DFT results

With r2SCAN, we obtain for NiAs-type NiTe in P63/mmc (remark: doubtful) a density of electronic states g(E) within roughly 0.2 eV on either side of the Fermi level of 0.600 states/eV per atom, a Fermi velocity averaged over the Fermi surface of 4.802 10⁵ m/s, a ħω_p (directional average) of 5.808 eV and a free-carrier plasma energy in the c direction of 6.646 eV.
Calculations on Cd$_{3}$Al$_{2}$Pb$_{3}$C$_{2}$ in P-6m2 (3 GPa) with r2SCAN yield a computed VBM–CBM gap of 0.0 eV.
With PBEsol, we obtain for a two-dimensional (2D) nanosheet of CdSn$_{3}$O$_{4}$ (in-plane uniaxial ε = +1%, ⊥ shortest lattice translation) an E(ε) − E(0) of 0.580 meV/atom and a uniaxial stress (tension positive) of 0.624 N/m.
Calculations on Na$_{3}$(BF$_{4}$)I$_{2}$ in Cmc2$_{1}$ with PBE yield a density ρ of 2.18 g/cm3, an energy relative to competing phases of 36 meV/atom and a cohesive energy of 3.92 eV per atom.